First-principles data

According to PBEsol, CoPdNi3 (Cm) has a frequency of the lowest Γ-point optical mode (negative values denote imaginary frequencies) of 140.0 cm^-1. According to r2SCAN+rVV10, C19H14NOPS (P-1) has an O 2p PDOS per atom integrated over occupied states of 5.0, a normalized first moment of the occupied O 2p projected density of states about the VBM of -2.14 eV, a N 2p PDOS per atom integrated over occupied states of 3.5, a normalized first moment of the occupied N 2p projected density of states about the VBM of -3.48 eV, a S 3p PDOS per atom integrated over occupied states of 3.8 and a normalized first moment of the occupied S 3p projected density of states about the VBM of -3.21 eV. According to r2SCAN+U, LiCuCoF6 (P4_2nm) has a mean atomic volume of 10.6 Å3/atom. According to r²SCAN, Pb4HfTi3O12 (I4mm) has a G of 46 GPa and a Young's modulus of elasticity of 118 GPa. At the r2SCAN+rVV10 level, ThN (100) [Fm-3m] on BeO (10-10) [P6_3mc] (remark: this method failed a lab check: work of separation) shows a separation work of 1.03 J/m2. According to r2SCAN shifted to the HSE06 gap, Ba2FeN2 (C2/m) has a calculated onset energy in excess of the band gap E_g of 0.59 eV, a threshold energy for direct absorption of 10 per micrometer of 1.61 eV, an α_direct at λ = 589 nm of 16 per μm and a photovoltaic efficiency limit of a 0.5 μm film from direct optical transitions of 16.8 %. At the r²SCAN level, HoAuGe (P6_3mc) shows a Ho 5d PDOS at E_F (states/eV/Ho atom) of 0.21, an Au 5d PDOS at E_F (states/eV/Au atom) of 0.030, a Ge 4s PDOS at E_F (states/eV/Ge atom) of 0.006 and a Ge 4p PDOS at E_F (states/eV/Ge atom) of 0.046. At the r²SCAN level, KBaSnNbO6 (F-43m) shows a formation energy of -2.63 eV per atom. At the r2SCAN+rVV10 level, TlAgTe3 (C2/c) shows a m_e* of 0.41 m0. At the r²SCAN level, the (001) surface of Hf3ZrO (P-1) shows a surface energy σ of 1.94 J/m2. According to r2SCAN shifted to the HSE06 gap, RbC2N3 (P21/c) has a refractive index at 589 nm in a direction 15° from the a axis of 1.47, a b-axis refractive index at 589 nm of 1.77 and a n(589 nm) at 23° from c of 2.03. According to r²SCAN, Ti2S (Pnnm) has a Ti 3d PDOS at E_F (states/eV/Ti atom) of 0.83 and a S 3p PDOS at E_F (states/eV/S atom) of 0.049. At the r²SCAN level, Ca2Pd4GaSn3 (P-4m2) shows a reflectance at a wavelength of 450 nm of 50 %, a reflectance at a wavelength of 550 nm of 71 %, a reflectance at a wavelength of 633 nm of 75 % and a reflectance at a wavelength of 650 nm of 75 %. At the r²SCAN level, Pd4AuIn (C2/m) (at p = 6 GPa) shows a frequency of the lowest Γ-point optical mode (negative values denote imaginary frequencies) of 101.9 cm^-1. According to PBEsol, Ag2FeCuBi2O8 (P-4) (remark: doubtful) has a cell parameter along the c axis of 6.526 Å. At the r²SCAN level, NbAu2 (P6/mmm) shows an optical dielectric constant (real part, 633 nm) of -8.2 and an Im(ε) at 633 nm of 42. According to PBEsol+U, Ba3ZnIrO6 (C2/c) has a vibrational frequency with the highest IR intensity of 523 cm^-1, an I_IR of the strongest band of 1604 km/mol, a summed IR intensity ΣI_IR of 7443 km/mol and a largest ω_LO among the polar modes of 613 cm^-1. At the r²SCAN level, Al4Rh2O9 (P-3c1) (temperature: 300) shows a r2SCAN-BTE phonon thermal conductivity at room temperature, maximised over all directions of 25.71 W m-1 K-1, an average LTC at room temperature excluding isotope scattering, from r2SCAN Boltzmann transport calculations of 25.49 W m-1 K-1, a 4-phonon to total scattering rate ratio for heat-carrying modes (phonon BTE, r2SCAN, 300 K) of 1.7 %, a mean free path above which phonons carry half of the heat at room temperature (Boltzmann transport, r²SCAN) of 128.3 nm, an a-axis lattice thermal conductivity at room temperature (r2SCAN, phonon BTE) of 25.71 W m-1 K-1 and a κ_L along b at room temperature (r2SCAN, phonon BTE) of 25.71 W m-1 K-1. At the r²SCAN level, Ca2Cu2Ag (C2/c) shows a reflectance at a wavelength of 450 nm of 55 %, a reflectance at a wavelength of 550 nm of 69 %, a reflectance at a wavelength of 633 nm of 70 % and a reflectance at a wavelength of 650 nm of 70 %. At the r²SCAN level, Mg16Zn12Sn (Cm) shows a plasma frequency of 3.84 eV, a r.m.s. Fermi speed of 5.65 ×10⁵ m/s, a resistivity–mean free path product (ρλ) of 20.6 ×10⁻¹⁶ Ω m², an ω_p,min of 3.40 eV, a maximum plasma energy ħω_p of 4.16 eV and a figure of merit ρλ along the optimal transport axis of 18.4 ×10⁻¹⁶ Ω m². At the r²SCAN level, YZrIn2 (P4/mmm) shows a ρλ along the worst axis of 23.5 ×10⁻¹⁶ Ω m². At the r²SCAN level, BaAlSi (P6_3/mmc) shows a Ba 5d PDOS at E_F (states/eV/Ba atom) of 0.77, an Al 3p PDOS at E_F (states/eV/Al atom) of 0.33 and a Si 3p PDOS at E_F (states/eV/Si atom) of 0.16. According to r²SCAN, MgNi7P2 (I4/mmm) has a L* (CIELAB colour) of 81, an a* coordinate in CIELAB color space of 1, a CIELAB b* of 4 and a CIE 1976 a,b chroma of 4. According to r2SCAN+rVV10, TaWTe4 (Pmn21) has a geometric thickness of one layer (without vdW radii) of 4.27 Å, a center-to-center distance between adjacent layers in the bulk of 6.82 Å and a distance of closest approach between atoms of different layers of 3.77 Å. At the r²SCAN level, a neutral Fe-site vacancy in Mo6Fe7 mu phase (lattice site 3a (0 0 0), μ_Fe at the Fe-rich limit) shows an unrelaxed E_form of 2.44 eV and a ΔM_tot of 1.5 Bohr magnetons. At the r²SCAN level, Mg2Ga4Al (I4/mmm) shows a L* (CIELAB colour) of 87, an a* coordinate in CIELAB color space of -1, a CIELAB b* of 0.00 and a CIE 1976 a,b chroma of 1. According to HSE06 with spin-orbit coupling, on the junction's k-mesh, NaInGeSe4 (I-4) has a calculated band gap of the junction material with spin-orbit coupling of 2.59 eV. According to r2SCAN+rVV10, C8H10K2N2Zn (C2/c) has a potassium phonon band centre of 120 cm^-1, a zinc phonon band centre of 170 cm^-1, a carbon phonon band centre of 610 cm^-1, a nitrogen phonon band centre of 437 cm^-1 and a hydrogen phonon band centre of 1565 cm^-1. At the r2SCAN+U level, GaGeMoO6 (P4_2nm) shows a principal EFG component V_zz at the Ga site of 2.62 ×10²¹ V/m², a quadrupole asymmetry parameter for gallium of 0.54, a Ga quadrupolar coupling magnitude of 10.8 MHz, a highest NQR transition frequency for Ga of 5.68 MHz, a principal EFG component V_zz at the Ge site of 2.71 ×10²¹ V/m² and a quadrupole asymmetry parameter for germanium of 0.41. According to r²SCAN, Al12C3N8 (R3m) has a net magnetization of 0.00 μB per atom. According to r2SCAN with HSE06 band edges, a Mg-site vacancy in MgTe2O5 (Pbcn) has a (-/0) acceptor level above the valence band of 0.05 eV, a (-/0) acceptor level below the conduction band of 3.32 eV, a (2-/-) double acceptor level above the valence band of 0.19 eV and a (2-/-) double acceptor level below the conduction band of 3.18 eV. At the r2SCAN+rVV10 level, C28H28CdCl2N8 (P-1) shows an elastic stiffness constant C11 of 29.7 GPa, an elastic stiffness constant C12 of 12.3 GPa, an elastic stiffness constant C13 of 16.7 GPa, an elastic stiffness constant C22 of 21.1 GPa, an elastic stiffness constant C23 of 11.4 GPa and an elastic stiffness constant C33 of 25.9 GPa.